Computed values

At the HSE06 level, orthorhombic AgTlTe (Cmcm, orthorhombic) (remark: doubtful: it includes the strain energy of another functional's geometry) shows a ΔE (vs. Pnma phase) of 9.94 meV atom⁻¹.

According to r2SCAN+DMFT at 600 K with U = 7 eV, paramagnetic, hexagonal Ba3CrN3 (P63/m, hexagonal) (u: 7.0, double counting: following, bands: r2scan, kelvin: 600) has a DMFT bandgap Eg in the PM phase of 0.0 eV, a mass renormalisation factor within DMFT of 1.02, a linear specific-heat coefficient γ (DMFT, per f.u.) of 3.6 mJ/(mol K²), a largest long-time local moment (z component, paramagnetic DMFT) of 0.00 μB and a largest DMFT instantaneous on-site magnetic moment (z component) of 1.612 μB.

At the PBEsol level, cubic RhAlSb (F-43m, cubic) shows a bulk modulus K of 132 GPa.

According to r²SCAN, hexagonal Ca3AgIn3Sn2 (P-62m, hexagonal) has a density of states at the Fermi energy including spin-orbit interaction of 0.21 per eV per atom.